Calculated properties

SrCa3Hf4O12 (space group Pm) by r²SCAN -> bulk modulus 169 GPa
Sr6Co2C6P5N (space group Pm) by HSE06 -> average electron effective mass 0.84 m0
Y5ZrP6 (space group #12) by r²SCAN -> n(Y 4d) per atom summed over filled states 2.0, n(Zr 4d) per atom summed over filled states 2.8, n(P 3p) per atom summed over filled states 4.0, E_F-referenced center of mass of the occupied P 3p partial DOS -2.94 eV
LiOsO3 (lithium osmate) (space group #167) by r²SCAN -> formation energy -1.5 eV atom⁻¹
Ba2NiO4 (space group #139), (001) surface, outermost layer BaO, subsurface NiO2 by r²SCAN -> mean of the two principal surface stresses (tension positive) 1.1 N/m
Mg8Au3Sn2 (space group #65), (010) surface, 13.7 Å film by r²SCAN -> surface energy per unit area 0.9 J/m^2
Sr3Al3NbSi2O14 (space group P321), at 300 K by r²SCAN -> ω at 50% κ_ph accumulation 64 cm^-1, ω at 90% κ_ph accumulation 310 cm^-1
Zr3Co2Ir (space group #65) by r²SCAN -> d_NN(Zr–Co) 2.78 Å, d_NN(Zr–Ir) 2.81 Å
LiGa2AsS2 (space group #119) by r²SCAN -> elastic shear modulus 30 GPa, E 77 GPa
WNb2Ge2Si4 (space group #12), +3% uniaxial strain along [001], other dimensions held by r²SCAN -> mean density of states in a window of roughly ±0.2 eV centred on E_F 0.265 states/eV per atom, strain energy per atom 16.01 meV/atom, σ (uniaxial, tension positive) 11.12 GPa
GeP2 (germanium diphosphide) (space group #55), at 300 K by r²SCAN+rVV10 -> heat-carrier mean free path (median) 87 nm, median v_g of heat-carrying phonons 2.5 km s⁻¹, median τ_ph (heat carriers) 29 ps
AuI(001)/CdGeAs2(110) by r²SCAN+rVV10 -> interface separation energy 0.235 J/m^2, shortest film–substrate distance 3.59 Å, interfacial dipole -0.235 eV